monoclinic AgTcO5As [C2/c, No. 15] by r²SCAN → net magnetic moment per formula unit 0.00 μB
rhombohedral BiOsCa2O6 [R-3, No. 148] by HSE12 (remark: another spin order may be lower) → net magnetic moment per formula unit 3.0 μB
cubic InNbPd2 [Fm-3m, No. 225] by r²SCAN → net magnetic moment per formula unit 0.00 μB
monoclinic NpRb3Sb2Te6 [C2/m, No. 12] by r2SCAN+rVV10 → net magnetic moment per formula unit 0.00 μB
tetragonal Ti11Sb5 [I422, No. 97] by r²SCAN → net magnetic moment per formula unit 0.00 μB
rhombohedral VBi2NiO6 [R3, No. 146] by PBE+U (remark: another spin order may be lower) → net magnetic moment per formula unit 3.0 μB
Li2CdPb [R-3m] by r²SCAN → net magnetic moment per formula unit 0.00 μB
triclinic CdLiBS3 [P1, No. 1] by r²SCAN → net magnetic moment per formula unit 0.00 μB
NaCoAsO4 [R-3] by r2SCAN+U → net magnetic moment per formula unit 3.00 μB
monoclinic SnSiSeS [P2_1/m, No. 11] by r2SCAN+rVV10 → net magnetic moment per formula unit 0.00 μB
2H-SnS2 [P-3m1] by r2SCAN+rVV10 → net magnetic moment per formula unit 0.00 μB
trigonal Al2GdSi2 [P-3m1, No. 164] by r²SCAN → net magnetic moment per formula unit 7.17 μB
Ni5Ag [P4/mmm] by r²SCAN (remark: another spin order may be lower) → net magnetic moment per formula unit 3.46 μB
CoIr2Ni3GeSi5 [Pmm2] by SCAN+rVV10 (remark: another spin order may be lower) → net magnetic moment per formula unit 0.64 μB
rhombohedral VPb3Br8 [R-3m, No. 166] by r2SCAN+U+rVV10 → net magnetic moment per formula unit 0.00 μB
Na3ZrNbSi3O12 [Cc] by r2SCAN+rVV10 → net magnetic moment per formula unit 0.00 μB